formula  symmetry  theory  cell volume V [Å³]  number of formula units Z
RhPo$_{3}$  No. 62  r2SCAN+D4  471.8  4